First-principles data

With DFT (r2SCAN), we obtain for CuGeSiP3 (Cm, monoclinic) a Ge NQCC (absolute value) of 21.7 MHz, a max. NQR freq. (Ge) of 3.62 MHz, an EFG tensor eigenvalue Vzz for Si of -2.23 ×10²¹ V/m² and an EFG asymmetry (Si) of 0.06.

Calculations on conduction electrons in zinc hexafluorogermanate (ZnGeF6) (R-3, rhombohedral) with r²SCAN+SOC yield a 600 K Seebeck coefficient when doped to 1e+18 carriers per cubic centimeter of -504 μV/K, a 600 K Seebeck coefficient when doped to 1e+19 carriers per cubic centimeter of -308 μV/K and a 600 K Seebeck coefficient when doped to 1e+20 carriers per cubic centimeter of -131 μV/K.

With DFT (r2SCAN), we obtain for SrNi4Sn2 (I4/mcm) an unscreened Drude plasma frequency ħω_p of 3.41 eV, a lowest unscreened intraband plasma energy over electric-field directions of 3.13 eV, a lowest plasmon energy of 14.15 eV, a plasmonic FOM (−Re ε/Im ε) at 633 nm of 0.11, a solar-weighted absorptance of an optically thick sample of 45 % and a visible light transmission (VLT) through a 10 nm film of 42 %.

Calculations on CsEuFeO3 (Cmcm, orthorhombic) with r²SCAN+U yield a spin polarization of the current of 100 %.

Calculations on gamma-copper(I) bromide(211) surface with r²SCAN+rVV10 yield a surface formation energy of 0.25 J m-2.

With DFT (r2SCAN), we obtain for MgPd5Al (P4/mmm, tetragonal) a dNN(Pd–Al) of 2.49 Å, a dNN(Mg–Pd) of 2.78 Å and a dNN(Pd–Pd) of 2.78 Å.

With r²SCAN with HSE06 band edges, we obtain for Ba on Ag's site in BaAg2MgV2O8 (P-3) (remark: further charges may be stable) a transition level ε(1+/0) measured from the VBM of 3.54 eV and a transition level ε(1+/0) measured down from the CBM of 0.89 eV.

With DFT (r2SCAN), we obtain for Yb3Pd2Ga9 (Immm, orthorhombic) an ε2 at 3 eV excluding the intraband (Drude) term of 16 and an ε2 at 5 eV excluding the intraband (Drude) term of 7.6.